We ran r²SCAN with HSE06 band edges on a Ba vacancy (V_Ba) in NaBa4Sb3O12 (space group Im-3m) and found that its (2−/1−) thermodynamic transition level above the valence band edge is 0.97 eV and its (2−/1−) thermodynamic transition level below the conduction band edge is 2.61 eV.